- trigonal TiAg2F6 (P-31m): DFT (r2SCAN) calculated least direct gap slope with log volume 2.59 eV, hydrostatic bulk modulus 63.0 GPa